{"compound": "IrAlSi", "space_group": "Cmce", "system": "(211) surface", "method": "r²SCAN", "work function [eV]": 4.68}